DFT results

Sc15In32GaO72 (space group P3) | r2SCAN | conventional cell volume (Z = 1): 1484 Å³